Simulation summary

Crystal	Space group	System	Method	Sommerfeld coefficient [mJ/(mol K²)]
CoIn	No. 191	-	PBEsol+DMFT	33.74
TiFeP	No. 62	-	PBEsol+DMFT	8.271
Sc<sub>2</sub>Co<sub>3</sub>Al	No. 194	(10-10) face, thickness t = 4.3 Å	PBEsol+DMFT	48.822
Mn<sub>3</sub>Al	No. 194	with the lattice vectors of Mn<sub>3</sub>Ga	PBEsol+DMFT	60.44
Ni2AuSn4	R-3m	+2.4% biaxial strain in the (11-20) plane	PBEsol+DMFT	7.560
Lu<sub>5</sub>FeAg<sub>4</sub>	No. 123	-	PBEsol+DMFT	23.11
Fe3Sn	P63/mmc	-0.5% biaxial strain in the (10-10) plane	PBEsol+DMFT	143.92
RuFeIr<sub>3</sub>	-	thin film exposing the (001) face, film thickness ~10 Å, plane indexed on the ordered lattice, Pt replacing the outermost Ir atoms	PBEsol+DMFT	25.510
TiZrZn<sub>2</sub>	No. 123	with the lattice vectors of ScZrZn<sub>2</sub>	PBEsol+DMFT	2.480
CaRuFeGe<sub>2</sub>	No. 119	-	PBEsol+DMFT	39.065
Sc<sub>3</sub>CoIn<sub>2</sub>	No. 123	-2.4% (110) biaxial strain	PBEsol+DMFT	14.922
TiW<sub>3</sub>S<sub>4</sub>Se<sub>4</sub>	No. 156	-	PBEsol+DMFT	2.15